Computed values

[r2SCAN+rVV10] monoclinic K₃Pm₂TbSe₆ [C2/m]: ΔE(VB1–VB2) = 0.00 eV
[r²SCAN] elpasolite Rb₂NaErF₆: ΔE(VB1–VB2) = 0.00 eV
[r²SCAN] TiMnIrSi [F-43m]: ΔE(VB1–VB2) = 0.00 eV
[r2SCAN+rVV10] anti-Ruddlesden-Popper Ba₄Bi₂O: ΔE(VB1–VB2) = 0.00 eV
[r²SCAN] orthorhombic NaTaO₃ (sodium tantalate) [Cmcm]: ΔE(VB1–VB2) = 0.16 eV
[r²SCAN] orthorhombic Ba₂Ta₂O₇ [Imma]: ΔE(VB1–VB2) = 0.13 eV
[r2SCAN+rVV10] tetragonal RbPbInCl₄ [I4mm]: ΔE(VB1–VB2) = 1.14 eV
[r2SCAN+rVV10] monoclinic Tl₂CaMgCl₆ [C2/m]: ΔE(VB1–VB2) = 0.00 eV